{"formula": "zinc blende BAs", "case": "uniaxially strained by +2.4% along [111]", "xc": "GGA-PBE", "calculated bandgap [eV]": 1.11, "experiment": "unstrained BAs (zincblende, F-43m): band gap = 1.82 eV"}
{"formula": "Cs1 S2 Sc1", "sg": "R-3m, No. 166", "xc": "HSE", "calculated minimum direct band gap [eV]": 3.46}
{"formula": "Ba4 O12 Ti1 Zr3", "sg": "Amm2, No. 38", "xc": "HSE", "formation energy from the elements [eV per atom]": -3.37}
{"formula": "3C-SiC", "sg": "F-43m, No. 216", "case": "(110) plane strained biaxially by +3%, remaining dimensions unchanged", "xc": "GFN1-xTB (tight binding)", "calculated bandgap [eV]": 1.85, "experiment": "unstrained SiC (3C, F-43m): band gap = 2.2 eV (bulk)"}
{"formula": "Ba2 H3 N1", "sg": "P3m1, No. 156", "xc": "r²SCAN", "volume [Å3/atom]": 18.8}
{"formula": "Bi1 Ge1 Th1", "sg": "I4/mmm, No. 139", "xc": "r2SCAN+rVV10", "magnetization M [μB per atom]": 0.00}
{"formula": "As3 K1 Ni5", "sg": "Cmcm, No. 63", "xc": "r²SCAN", "magnetization M [μB per atom]": 0.00}
{"formula": "La2NiI", "sg": "Pnma", "case": "(100) surface", "xc": "r2SCAN+rVV10", "workfunction [eV]": 3.43}